CsTlB2I8 (R-3) was studied in r2SCAN+rVV10, where its theoretical least direct gap equals 3.37 eV and its theoretical band gap with spin-orbit coupling equals 2.89 eV.
Rb3CaCe3Se8 (R-3m) was studied in r2SCAN+rVV10, where its states at the Fermi level equals 0.98 per eV per atom.
Within r²SCAN, ZrPd4Sb (Cmmm) is found to have a nearest neighbours (Pd–Sb) of 2.79 Å and a nearest neighbours (Zr–Pd) of 2.80 Å.
ordered SrGa1.5Al2.5 (Ibam) was studied in r²SCAN, where its theoretical band gap equals 0.00 eV.
Yb2Co(SO4)2(TeO3)2 (P-1) was studied in HSE06, where its sizes of the largest moments within atomic spheres (Co) equals 2.62 μB and its sizes of the largest moments within atomic spheres (Yb) equals 0.99 μB.
Within r2SCAN+rVV10, AgBiSnS3 (P21/m) is found to have a hole mass (along b) of 0.30 m_e, a hole mass (at 19° from [10−1]) of 0.76 m_e and a hole mass (at 21° from the normal to the ab plane) of 1.6 m_e.
Y5Co2Rh (I4/mcm) was studied in r²SCAN, where its field gradient Vzz (Co) equals 4.88 ×10²¹ V/m², its field gradient's asymmetry (Co) equals 0.35, its quadrupole coupling size (Co) equals 49.6 MHz, its highest NQR line (Co) equals 10.5 MHz, its field gradient Vzz (Rh) equals -6.92 ×10²¹ V/m² and its field gradient's asymmetry (Rh) equals 0.39.
Within LDA, an ultrathin sheet of Te2As2S (R-3m) (3 layers) is found to have a theoretical band gap of 0.65 eV.
Pb2BiTaO6 (R-3) was studied in r²SCAN, where its energy above hull equals 78 meV/atom, its cohesive energy equals 5.18 eV/atom, its density equals 9.92 g/cm³ and its formation energy with spin-orbit coupling equals -1.772 eV/atom.
BaSrRh2Sn2 (P4mm) was studied in r²SCAN, where its unscreened plasma energy of free electrons equals 3.07 eV, its least unscreened plasma energy over polarisations equals 2.56 eV, its lowest plasmon equals 11.25 eV, its plasmonic quality −ε1/ε2 at 633 nm equals 0.21, its sunlight absorbed by an opaque piece equals 51 % and its daylight through a 10 nm film equals 38 %.
Electron carriers in SrBeF4 (P21/c) was studied in HSE06 with spin–orbit coupling, where its highest power factor over relaxation time (600 K) equals 8.6 ×10¹⁰ W/(m K² s) and its highest power factor over relaxation time (900 K) equals 16 ×10¹⁰ W/(m K² s).
Within r²SCAN, YAlGeO5 (Pbam) is found to have a mean phonon frequency (Y) of 194 cm-1, a mean phonon frequency (Al) of 436 cm-1, a mean phonon frequency (Ge) of 301 cm-1 and a mean phonon frequency (O) of 495 cm-1.
HfGe2N4 (R-3m) was studied in r²SCAN, where its formation energy equals -0.66 eV/atom.
Within r2SCAN with spin–orbit coupling, HfCuGe (I4/mmm) (remark: The undoped crystal's own electrons and holes change the coefficient by 10 μV/K or more up to 10²¹ per cm³ at 300 K, up to 10²¹ at 600 K and up to 10²¹ at 900 K, and the second set's often at heavier doping and lower temperature too. Those values hang on the overlap, and on giving electrons and holes the same relaxation time. HSE06 gives these bands no gap) is found to have a undoped Seebeck coefficient (a, 300 K) of -1 μV/K, a undoped Seebeck coefficient (a, 600 K) of -2 μV/K, a undoped Seebeck coefficient (a, 900 K) of -3 μV/K, a undoped Seebeck coefficient (c, 300 K) of 3 μV/K, a undoped Seebeck coefficient (c, 600 K) of 7 μV/K and a undoped Seebeck coefficient (c, 900 K) of 13 μV/K.
ordered Cd0.8Zn0.2Se (I-4m2) was studied in HSE06, where its theoretical least direct gap equals 1.62 eV and its theoretical band gap with spin-orbit coupling equals 1.48 eV.
Within r²SCAN, ScInSn2 (P4/mmm) is found to have a unscreened plasma energy of free electrons of 6.87 eV, a least unscreened plasma energy over polarisations of 6.70 eV, a lowest plasmon of 13.36 eV, a plasmonic quality −ε1/ε2 at 633 nm of 0.59, a sunlight absorbed by an opaque piece of 27 % and a daylight through a 10 nm film of 17 %.
Within r²SCAN, Ca3GaAlSn2 (Imm2) is found to have an elastic constant (C11) of 112 GPa, an elastic constant (C12) of 17.6 GPa, an elastic constant (C13) of 26.4 GPa, an elastic constant (C22) of 72.5 GPa, an elastic constant (C23) of 19.5 GPa and an elastic constant (C33) of 103 GPa.
Within HSE06, C12H9Ag3As2N2O12 (P-1) is found to have a theoretical band gap of 2.18 eV.
Within r2SCAN+U, monoclinic CeTaO4 (P21/c) is found to have a distance to the next valence band of its spin of 0.00 eV and a distance to the valence top of the other spin of 2.91 eV.
Within MACE-MPA-0 (machine-learned potential), MoIr2Co (Cmcm) is found to have a shear modulus (Hill average) of 177.1 GPa, a Young's modulus (Hill average) of 449.8 GPa, a Poisson's ratio (Hill average) of 0.270, a longitudinal speed of sound in a polycrystal of 5.852 km/s, a transverse speed of sound in a polycrystal of 3.287 km/s and an elastic Debye temperature of 455.6 K.
NbMn4Ru (F-43m) was studied in r²SCAN, where its field gradient Vzz (Nb) equals -3.98 ×10²¹ V/m², its field gradient's asymmetry (Nb) equals 0.00, its quadrupole coupling size (Nb) equals 30.8 MHz, its highest NQR line (Nb) equals 5.13 MHz, its field gradient Vzz (Mn) equals -3.29 ×10²¹ V/m² and its field gradient's asymmetry (Mn) equals 0.35.
Within PBE0, a Ca–Zn defect pair (Ca_Al–Zn_Al) in wurtzite AlN (P63mc) is found to have a transition level above valence band (+1/0) of 0.78 eV, a transition level above valence band (0/-1) of 1.28 eV and a transition level above valence band (-1/-2) of 2.35 eV.
Nb4CrC4 (I4/m) (double counting: fixed, bands: pbesol, kelvin: 600) was studied in PBEsol+DMFT at 600 K with a fixed double counting, paramagnetic, where its paramagnet's gap by DMFT equals 0.0 eV, its paramagnet's largest lasting local moment along one axis by DMFT equals 2.26 μB and its largest instantaneous local moment along one axis by DMFT equals 2.86 μB.
Within HSE06, KLaRhO3 (C2/m) is found to have a theoretical band gap of 0.00 eV.
Within r²SCAN, AgZn6Ga8 (R-3) is found to have an absorption of a small sphere in water (400 to 700 nm) of 5.3 μm²/μm³ and an absorption of a small sphere in water (700 to 1350 nm) of 1.8 μm²/μm³.
delafossite PtCoO2(0001) on tetragonal Hf3Si2(100) was studied in r2SCAN+rVV10, where its work of separation equals 6.63 J/m², its shortest distance across equals 2.33 Å and its contact potential equals 1.87 eV.
WRu4NiAl2 (R-3m) (+2.4% biaxial strain in the (10-10) plane, other dimensions held) was studied in PBEsol, where its density of states within about 0.2 eV of the Fermi level equals 0.741 states/eV per atom, its energy relative to the unstrained cell equals 27.03 meV/atom and its mean in-plane stress, positive in tension equals 12.70 GPa.
Pd2Au3In2 (C2/m) was studied in r²SCAN, where its plasma frequency equals 7.06 eV, its rms Fermi velocity equals 11.0 ×10⁵ m/s, its resistivity times mean free path equals 11.1 ×10⁻¹⁶ Ω m², its lowest plasma frequency equals 6.15 eV, its highest plasma frequency equals 8.10 eV and its resistivity times mean free path along best axis equals 8.58 ×10⁻¹⁶ Ω m².
Cd2GeAs4 (Pnma) (at 600 K) was studied in r²SCAN, where its lattice thermal conductivity within one 100 nm grain (a) equals 0.70 W/(m K), its lattice thermal conductivity within one 100 nm grain (b) equals 1.2 W/(m K) and its lattice thermal conductivity within one 100 nm grain (c) equals 0.93 W/(m K).
Ti2TaFe (I4/mmm) was studied in MN15-L (remark: doubtful), where its magnetic moment equals 0.08 μB/atom.
Ti4Ni2N (Fd-3m) was studied in r²SCAN, where its states at the Fermi level equals 0.79 per eV per atom.
Within r²SCAN, BaFePu2N4 (Cmcm) is found to have a states at Fermi level with spin-orbit coupling of 0.59 per eV per atom.